Calculated properties

| compound | space group | system | theory | remark | result |
|---|---|---|---|---|---|
| alpha-Al2O3 | R-3c | Ge on Al's site next to Mg on Al's site | r2SCAN | some electrons of Ge_Al–Mg_Al(-3) may be the host's own | transition level above valence band (-2/-3) 7.26 eV |
| Zn5Te4Se | P3m1 | - | r2SCAN+rVV10 | - | shear modulus 25 GPa; Young's modulus 65 GPa |